crystal & space group & system & method & remark & result \\
\hline
tetragonal perovskite SZO & - & zirconium-on-strontium antisite defect (ZrSr) & r²SCAN with HSE06 band edges & further charges may be stable; The perfect crystal gains by a distortion that a defect or a carrier set off in another calculation, so it is probably unstable at 0 K, and these numbers are for the undistorted form & unpaired-spin count for q = +2 0.00; unpaired-spin count for q = +1 1 \\
hafnium aluminum carbide (Hf3Al3C5) & P63/mmc & (0001) slab, top layer Al, then C and, on the other side, top layer AlC, then Al & r2SCAN & - & avg. surface energy γs 1.78 J m-2; average tensile surface stress (τ11 + τ22)/2 3.0 N/m \\
MnNi2Au intermetallic & I4/mmm & - & r²SCAN with spin–orbit coupling & - & spin magnetization 1.08 T \\
HfPo(001) surface & Fm-3m & 8.9 Å thick film & PBEsol+SOC & doubtful & electronic density of states near the Fermi level (within about 0.2 eV) 1.499 states/eV per atom \\
Li2ZrN2 & P-3m1 & - & r2SCAN & - & K/G 1.17; speed of longitudinal sound waves 8.36 km s⁻¹; transverse acoustic velocity 5.28 km s⁻¹; average elastic wave velocity vm 5.81 km s⁻¹; θ_Debye 800 K; minimum phonon thermal conductivity 2.3 W/m-K \\
ZrPd6In5 intermetallic & Immm & - & r2SCAN & - & zirconium electric field gradient (Vzz) 2.97 ×10²¹ V/m²; EFG asymmetry parameter η at the Zr site 0.03; size of the Zr NMR quadrupolar coupling CQ 12.6 MHz; Zr NQR frequency ν_NQR (highest line) 3.79 MHz \\
usovite (Al2Ba2CaF14Mg) & - & (100) slab, top layer F, then Ba, from the bulk band edges & r2SCAN & - & surface ionization potential 7.90 eV \\
lutetium tantalum oxide (LuTa7O19) & P-6c2 & - & r2SCAN & - & Bader partial charge averaged over Lu sites 2.32 e; Bader partial charge averaged over Ta sites 3.08 e; Bader partial charge averaged over O sites -1.26 e \\
Gd2W4O15 & P21/c & at 300 K & r2SCAN & - & v_median of heat-carrying phonons 1.8 km s⁻¹ \\
strontium scandium niobium oxide (Sr2ScNbO6) & P21/c & - & r2SCAN & - & K/G 1.82; speed of longitudinal sound waves 7.36 km s⁻¹; transverse acoustic velocity 4.14 km s⁻¹; average elastic wave velocity vm 4.61 km s⁻¹; θ_Debye 582 K; minimum phonon thermal conductivity 1.6 W/m-K \\
gallium aluminum telluride (GaAlTe3) & Cc & hole carriers & HSE06 with spin–orbit coupling & - & largest ratio of power factor to scattering time at 300 K 5.1 ×10¹⁰ W/(m K² s); largest ratio of power factor to scattering time at 600 K 15 ×10¹⁰ W/(m K² s); largest ratio of power factor to scattering time at 900 K 26 ×10¹⁰ W/(m K² s) \\
zinc chromium fluoride (ZnCrF6) & R-3 & - & r²SCAN+U & - & opposite-spin valence band edge below the VBM 1.01 eV; energy of the other spin channel's band edge above the conduction band minimum 1.57 eV \\
Pt (111) on a NiWO4 (120) substrate & - & - & r²SCAN+rVV10 & this method failed a lab check: work of separation & work of separation (WoS) 0.702 J m-2 \\
Y2MnCrO6 & P21/c & at 600 K & r²SCAN+U & - & κL along a in a single 100 nm grain 3.1 W/m-K; intragranular κ_lat along the b axis (grain size 100 nm) 3.1 W/m-K; intragranular κ_lat along the c axis (grain size 100 nm) 3.1 W/m-K \\
P6/mmm ThIr5(0001) on Fd-3m Si(100) & - & - & r²SCAN+rVV10 & - & d_min (film–substrate) 2.30 Å; interfacial dipole 0.713 eV \\
HfBi2 intermetallic & P4/nmm & - & PET-MAD-S 1.6 (machine-learned potential) & - & volume per atom 27.1 Å3/atom \\
KVSe2O8 & C2/m & on the lattice of KVS2O8 & r2SCAN & - & maximum local spin moment 1.808 μ_B \\
HfCoPtIn & R3m & Ge substituting for In, 1 in 8 & PBEsol+DMFT & - & largest local d moment surviving at long times in the paramagnet 1.257 μ_B; largest instantaneous d-shell moment m_inst 1.668 μ_B \\
potassium tetraiodoaurate & P21/c & - & r²SCAN+rVV10 & - & shear modulus μ 5.5 GPa; modulus of elasticity in tension 14.7 GPa; Poisson's ratio 0.34; mass density 5.34 g/cm³; bulk modulus (K) 14.6 GPa; universal anisotropy index A^U 1.1 \\
Sc6Co2Pd intermetallic & Immm & - & r2SCAN & - & volume per atom 19.1 Å3/atom \\
AcAs2K3S8 & C2/c & - & r²SCAN+rVV10 & - & mean K Bader volume 21.9 Å³; mean Ac Bader volume 23.8 Å³; mean As Bader volume 14.1 Å³; mean S Bader volume 33.8 Å³ \\
barium gold arsenide (BaAu2As2) & P21/m & - & r2SCAN & - & density of states at the Fermi level 0.41 per eV per atom \\
gold iridium selenide (AuIrSe2) & R-3m & - & MGGAC & - & mh* (harmonic average over directions) 0.751 m0 \\
manganese rhodium oxide (MnRhO4) & I41md & - & r²SCAN+U & - & maximum magnetic moment on an individual atom 2.63 μ_B; magnetization 0.39 T; magnitude of the spin polarisation of the Fermi-level density of states 100 %; magnetic energy difference ΔE = E_other − EFM (lowest-energy other order) 15.4 meV per magnetic atom \\
wurtzite gallium(III) nitride & - & gallium-on-nitrogen antisite defect (GaN), optimal growth conditions for forming the defect & r²SCAN with HSE06 band edges & further charges may be stable & formation energy at the VBM for charge state +2 3.00 eV; formation energy at the VBM for charge state +1 4.15 eV; formation energy at the VBM for charge state 0 6.25 eV; formation energy at the VBM for charge state -1 8.65 eV \\
barium copper oxide (BaCu3O4) & Cmmm & lithium replacing copper (LiCu) (site 2 of 2), 1 in every 12 substituted & r2SCAN & - & cell length a 5.488 Å; length of lattice vector b 10.94 Å; c-axis lattice parameter 3.965 Å; average distance from the dopant site to its 4 nearest neighbors 1.987 Å; volume change per atom -0.364 % \\
plutonium zinc arsenide (PuZn3As3) & R-3 & - & r2SCAN & - & DOS effective mass md* of the conduction band 15 m0; effective DOS Nc (T = 300 K) 1.5e+21 cm^-3; energy offset of the next same-spin conduction band 0.00 eV; hole effective mass mh* 0.25 m0; hole density-of-states effective mass 0.38 m0; effective valence band density of states (300 K) 5.8e+18 cm^-3 \\
LaRuSn intermetallic & Pnma & - & r2SCAN & - & La 5d projected DOS at the Fermi level (states/eV per La atom) 0.50; La 4f projected DOS at the Fermi level (states/eV per La atom) 0.083; Ru 4d projected DOS at the Fermi level (states/eV per Ru atom) 0.71; Sn 5s projected DOS at the Fermi level (states/eV per Sn atom) 0.039; Sn 5p projected DOS at the Fermi level (states/eV per Sn atom) 0.52 \\
C15 Co2Zr & - & - & r²SCAN with spin–orbit coupling & - & spin magnetization 0.56 T \\
K3PmSb2Te6 & C2/m & - & r²SCAN+rVV10 & 4f levels left out & theoretical energy band gap 1.72 eV \\
EuAcPd4 intermetallic & F-43m & - & r2SCAN & - & number of electrons in occupied 5d states per Eu atom 1.6; europium 5d band centre (filled states only, Fermi level at zero) -2.89 eV; number of electrons in occupied 4f states per Eu atom 6.9; europium 4f band centre (filled states only, Fermi level at zero) -0.34 eV; number of electrons in occupied 6d states per Ac atom 2.1; actinium 6d band centre (filled states only, Fermi level at zero) -2.80 eV \\
bismuth(III) selenide(101) surface & P21/m & top layer Bi2Se3, then Bi2Se3, from the bulk band edges & r²SCAN+rVV10 & - & surface electron affinity (EA) 4.35 eV \\